formula, space group, theory, result
triclinic C₂₄H₃₄N₂O₁₂, P-1, r2SCAN+rVV10, distance to the convex hull 143 meV/atom; cohesive energy (E_coh) 4.73 eV/atom; crystallographic density Dx 1.41 g/cm³
monoclinic KNa₃RuO₅, C2/m, r²SCAN, distance to the convex hull 0.0 meV/atom; cohesive energy (E_coh) 4.00 eV/atom; crystallographic density Dx 3.33 g/cm³
monoclinic C₁₂H₈N₂O₅, C2/c, r2SCAN+rVV10, distance to the convex hull 482 meV/atom; cohesive energy (E_coh) 5.11 eV/atom; crystallographic density Dx 1.61 g/cm³
CsK2Cu2F7, I4/mmm, r2SCAN+U, distance to the convex hull 51 meV/atom; crystallographic density Dx 4.26 g/cm³